First-principles data

With DFT-r2SCAN, we obtain for Zr4Zn2O (space group Fd-3m) a unit-cell volume (Z = 16) of 1922 Å³.
With DFT-PBEsol, we obtain for orthorhombic gallium sesquisulfide (Ga2S3) (space group Imm2, orthorhombic) a unit-cell volume (Z = 2) of 212.0 Å³ and a volume per atom of 21.20 Å³.
With MS1, we obtain for Ag2MnI6 (space group Fm-3m) a unit-cell volume (36 atoms) of 1312 Å³ and a volume per atom of 36.45 Å³.
With DFT-r2SCAN, we obtain for tetragonal La8Ge5Te (space group I-4, tetragonal) a unit-cell volume of 840.3 Å³, a number of formula units Z of 2 and a volume per atom of 30.01 Å³.
Calculations on antifluorite Li2Te (space group Fm-3m) with DFT-r2SCAN yield a unit-cell volume of 276.6 Å³ and a number of atoms in the cell of 12.
Calculations on triclinic mercury(II) metavanadate (HgV2O6) (space group P-1, triclinic) with r2SCAN+rVV10 yield a unit-cell volume of 115.9 Å³ and a number of formula units Z of 1.
Calculations on hexagonal SnGe2C (space group P-6m2, hexagonal) with DFT-PBE yield a unit-cell volume (Z = 2) of 160.8 Å³.
Calculations on cubic tin(II) fluoride (SnF2) (space group Fm-3m, cubic) with DFT-r2SCAN yield a unit-cell volume (Z = 4) of 197.5 Å³.
Calculations on trigonal Mg3In5Al4C4 (space group P-3m1, trigonal) with r2SCAN+rVV10 yield a unit-cell volume of 263.5 Å³ and a number of formula units Z of 1.
With PET-MAD-S 1.6 (machine-learned potential), we obtain for Mg4CdHg5S2Se8 (space group Pm) a unit-cell volume of 550.2 Å³, a number of atoms in the cell of 20 and a volume per atom of 27.51 Å³.
With DFT (LDA), we obtain for NaAgO (space group F-43m) a unit-cell volume (12 atoms) of 166.6 Å³.
Calculations on tetragonal ordered ZnSe0.8Te0.2 (space group I-4m2, tetragonal) with PBEsol+D3(BJ) yield a unit-cell volume of 454.5 Å³ and a number of atoms in the cell of 20.